Calculated properties

Calculations on tetragonal CuGaSe2(110) covered by cubic Na2Se(111) with r2SCAN+rVV10 yield a work of separation of 0.364 J/m², a shortest distance across of 2.47 Å and an interface dipole of -2.21 eV. Calculations on Lu3TaO7 (C2221) with DFT-r2SCAN yield a shear modulus of 91 GPa and a Young's modulus of 230 GPa.